TmOBr (P4/nmm) | DFT-PBE (remark: 4f moments left out) | net moment per formula unit 0.00 μB
SrAu2GaSi (P4/nmm) | DFT-r2SCAN | total magnetic moment 0.00 μB/formula unit
ZrVSi (P4/nmm) | r2SCAN+D4 | magnetic moment 0.00 μB/formula unit
CuGeO3 (copper germanate) (P21/c) | DFT-r2SCAN (remark: the magnetic order is undecided) | magnetic moment 0.00 μB/formula unit